Task: estimate the r²SCAN+rVV10 result for SbAs2Se3Cl3 [P31m].
Answer: unit cell volume (Z = 1) 273.1 Å³

Q: What does r²SCAN give for Sc3PuS6 [P21/m]?
A: The cell volume V (20 atoms) is 412.6 Å³.

Task: estimate the r²SCAN result for intermetallic MgZrAuAg [F-43m].
Answer: unit cell volume 300.1 Å³ and number of atoms in the cell 16

Task: estimate the r²SCAN result for barium yttrium vanadium oxide (Ba2YVO6) [Fm-3m].
Answer: volume of the conventional unit cell 562.4 Å³, number of formula units Z 4 and volume per atom 14.06 Å³

Task: estimate the r²SCAN result for intermetallic ScNb2Mo [Immm].
Answer: unit cell volume 147.6 Å³ and number of formula units Z 2

Q: What does r²SCAN give for Zn3Ga13 [Cm]?
A: The conventional cell volume (32 atoms) is 562.2 Å³.

Task: estimate the r²SCAN+rVV10 result for Cd1 Ge1 Na2 S4 [I-4].
Answer: volume of the unit cell (Z = 2) 387.0 Å³

Q: What does PBE+SOC give for rock-salt HfC?
A: The unit-cell volume is 100.3 Å³ and the number of formula units Z is 4.

Q: What does r²SCAN give for ScCuGe [P-62m]?
A: The unit cell volume (9 atoms) is 144.9 Å³.

Q: What does r²SCAN+U give for perovskite ErVO3?
A: The unit cell volume is 219.8 Å³ and the number of atoms in the cell is 20.

Q: What does EAM (force field) give for TiCo [P-6m2] (remark: doubtful: it relaxed to a cell whose proportions differ from the given one's by over 8%)?
A: The unit cell volume is 28.73 Å³ and the number of formula units Z is 1.

Task: estimate the CHGNet 0.3.0 (machine-learned potential) result for InGaAl2N4 [I-4].
Answer: volume of the unit cell 194.1 Å³ and number of formula units Z 2

Q: What does SCAN+rVV10 give for Hf1 S2 Se2 W1 [R3m]?
A: The volume of the conventional unit cell (hexagonal axes, Z = 3) is 380.5 Å³.

Task: estimate the r²SCAN+rVV10 result for KCdBr3 [R-3].
Answer: unit cell volume (hexagonal axes, Z = 6) 987.0 Å³

Task: estimate the r²SCAN result for V7Si [I4/mmm].
Answer: unit cell volume (Z = 2) 210.4 Å³

Q: What does r²SCAN+D4 give for Li2CuSb [F-43m]?
A: The volume of the conventional unit cell is 246.4 Å³ and the number of formula units Z is 4.

Task: estimate the r²SCAN+rVV10 result for As1 Cd1 Hg1 I1 [Pmma].
Answer: unit cell volume 527.5 Å³ and number of atoms in the cell 16

Task: estimate the PET-OMat-S (machine-learned potential) result for intermetallic NbRu7 [Fm-3m].
Answer: unit cell volume 458.4 Å³ and number of atoms in the cell 32

Q: What does r²SCAN give for radium magnesium molybdenum oxide (Ra2MgMoO6) [Fm-3m]?
A: The unit cell volume is 556.8 Å³, the number of formula units Z is 4 and the volume per atom is 13.92 Å³.

Q: What does r²SCAN give for intermetallic ScCuBe2 [Cmcm]?
A: The unit cell volume (Z = 4) is 204.3 Å³ and the volume per atom is 12.77 Å³.

Task: estimate the PBEsol result for intermetallic Ag5CuBi2 [Pm].
Answer: unit cell volume 152.9 Å³ and number of formula units Z 1

Task: estimate the SevenNet-l3i5 (machine-learned potential) result for chalcopyrite ZnGeAs2 [I-42d].
Answer: unit cell volume (Z = 4) 377.1 Å³

Q: What does r²SCAN give for silver zinc gallium selenide (AgZnGaSe3) [Cm]?
A: The cell volume V (Z = 2) is 290.2 Å³ and the volume per atom is 24.18 Å³.

Task: estimate the EAM (force field) result for Ti4Mo [I4/m].
Answer: cell volume V (Z = 2) 172.4 Å³

Q: What does OFR2 give for intermetallic Ti5Ru [P4/mmm]?
A: The cell volume (Z = 1) is 96.46 Å³ and the volume per atom is 16.08 Å³.

Task: estimate the PBE result for Pb2 Se1 Te2 Zn1 [I4mm].
Answer: unit cell volume 359.9 Å³ and number of formula units Z 2

Task: estimate the r²SCAN result for zinc-blende BeSe [F-43m].
Answer: unit cell volume 137.9 Å³, number of atoms in the cell 8 and volume per atom 17.24 Å³

Q: What does r²SCAN give for magnesium beryllium silicide (MgBeSi2) [P4_2/nmc]?
A: The volume of the unit cell is 504.0 Å³, the number of formula units Z is 8 and the volume per atom is 15.75 Å³.

Q: What does OFR2 give for Al1 As1 O4 [Cmmm]?
A: The volume of the unit cell (Z = 2) is 108.8 Å³ and the volume per atom is 9.069 Å³.

Task: estimate the PBEsol result for Hf5Zn3 [P4/mmm].
Answer: cell volume 148.9 Å³ and number of atoms in the cell 8

Task: estimate the HSE06 result for Au2 Br1 Cl3 Cs3 I1 [I-4m2].
Answer: volume of the conventional unit cell 780.7 Å³ and number of formula units Z 2

Task: estimate the r²SCAN+rVV10 result for Nb1 S6 Si1 Sn2 [P1].
Answer: cell volume V (Z = 4) 917.6 Å³